Simulation summary

With r²SCAN+rVV10, we obtain for PbCs₄Cl₆ [R3̄c] a mean atomic volume of 37.0 Å3/atom.
With r2SCAN, we obtain for Hf2MoSb [P4/mmm] a magnetization of 0.038 T and a degree of spin polarisation at the Fermi energy of -1 %.
Calculations on PbLi₂ [Cmcm] with HSE06 (remark: without LO-TO splitting) yield a highest optical phonon frequency at Γ of 358 1/cm.
With r2SCAN, we obtain for LaB₂C₂ [P4/mbm] a mean atoms-in-molecules (AIM) basin volume for La of 20.0 Å3, a mean atoms-in-molecules (AIM) basin volume for B of 3.8 Å3 and a mean atoms-in-molecules (AIM) basin volume for C of 15.3 Å3.
Calculations on holes in C₈H₁₀CdK₂N₂ [C2/c] with r²SCAN+SOC yield a (S²σ/τ)_max at T = 300 K of 6.4 ×10¹⁰ W/(m K² s), a (S²σ/τ)_max at T = 600 K of 8.8 ×10¹⁰ W/(m K² s) and a (S²σ/τ)_max at T = 900 K of 9.8 ×10¹⁰ W/(m K² s).
Calculations on scandium tantalate [Pnc2] with PBEsol yield a calculated electronic band gap of 3.52 eV.
Calculations on InMgBr₃ [Pnma] with r²SCAN+rVV10 yield a ratio of bulk to shear moduli (K/G) of 1.77, a speed of sound (longitudinal) of 2.88 km/s, a transverse acoustic velocity of 1.63 km/s, a v_m of 1.82 km/s, a T_D of 178 K and a lower limit of lattice thermal conductivity of 0.37 W/(m K).
With BEEF-vdW, we obtain for GaSc₂F₉ [P3̄m1] (-2.4% [0001] uniaxial strain) a calculated smallest direct gap of 6.480 eV.
Calculations on Zn₄PdIr₂ [I4/mmm] with r2SCAN yield a DOS at the Fermi level of 0.18 per eV per atom.
With derived from AMSET without the carriers' screening of phonons (r²SCAN's bands fitted to HSE06's, with spin-orbit coupling), and from the phonons' Boltzmann equation (r²SCAN+rVV10), we obtain for ScSiSe₃ [R3̄] (temperature: 300) a peak n-type ZT at 300 K with the calculated lattice thermal conductivity of 0.04.
With PBEsol+DMFT, we obtain for Au₂CoSc₃ [P4/mmm] a highest long-lived on-site d-electron moment in the paramagnetic (PM) phase of 0.335 μB, a largest equal-time local magnetic moment of any d shell of 1.458 μB and a quasiparticle mass enhancement of 1.201.
With r²SCAN+rVV10, we obtain for SnGeS₂ [P2₁/m] a K_0 of 31 GPa.
With r2SCAN, we obtain for ZnZr₄Sc₅ [P4/mmm] a K_0 of 72 GPa.
Calculations on tin(II) selenide [I4/m] (at 1 gigapascals) with PBEsol yield a hole effective mass (harmonic mean over directions) of 0.154 m_e. Experimentally, SnSe (orthorhombic, distorted NaCl, Pnma) at ambient pressure has a hole mass of 0.15 m_e.
With optPBE-vdW, we obtain for Al₂HgInZn₂ [P4mm] (remark: doubtful) a density of states N(E) averaged over approximately E_F ± 0.4 eV of 0.358 states/eV per atom.
Calculations on AlBe₉Fe₉Si₈ [I4mm] (double counting: fixed, bands: r2scan, kelvin: 600) with r²SCAN+DMFT at 600 K with a fixed double counting, paramagnetic yield a paramagnetic DMFT band gap of 0.0 eV, a mass enhancement m*/m from DFT+DMFT of 1.08, a γ per formula unit (DMFT) of 13.5 mJ/(mol K²), a largest long-lived local moment along one axis in paramagnetic DMFT of 0.02 μB and a maximum DMFT instantaneous local moment √⟨m_z²⟩ of 1.50 μB.
Calculations on the (010) surface of ZrTiSi4 [P-1] (10.0 Å film) with OFR2 yield a calculated electronic band gap of 0.00 eV.
With r2SCAN, we obtain for Hg₂CaCs₃F₉ [P3̄m1] a ΔE_f of -2.71 eV/atom.
Calculations on potassium chromium disulfide [R3̄m] (300 K) with r2SCAN yield an a-axis phonon thermal conductivity κ_ph of 12 W/(m K), a b-axis lattice thermal conductivity of 12 W/(m K) and a lattice thermal conductivity along the c axis of 5.4 W/(m K).
With r²SCAN+rVV10, we obtain for the Liᵢ[0] defect in Sn₃Si₁₃ [Cm] (Si-rich environment, 32 atoms per supercell) (remark: doubtful: it includes the strain energy of another functional's geometry) a formation enthalpy of 0.16 eV.
With r2SCAN, we obtain for Ba5Ga5Cd [P-6m2] a ΔE_f of -0.46 eV/atom.
Calculations on the Sbᵢ defect in stibnite antimony(III) sulfide [Pnma] (in the growth limit that most favours this defect) with r²SCAN+rVV10 with HSE06 band edges yield an E_form at the VBM (q = +3) of -1.13 eV, an E_form at the VBM (q = +2) of -0.03 eV, an E_form at the VBM (q = +1) of 0.69 eV, an E_form at the VBM (q = 0) of 2.17 eV and an E_form at the VBM (q = -1) of 3.29 eV.
Calculations on BiGeTe₃ [P3̄1m] with r²SCAN+rVV10 yield a K_0 of 24 GPa.
With r2SCAN, we obtain for CrLaC₂ [Amm2] a single-crystal elastic constant C44 of 51.1 GPa, a single-crystal elastic constant C55 of 64.4 GPa and a single-crystal elastic constant C66 of 71.2 GPa.